First-principles data

According to AM05, rock-salt TlBr in Fm3̄m has a cell volume of 295.8 Å³, a number of atoms in the cell of 8 and a volume per atom of 36.97 Å³.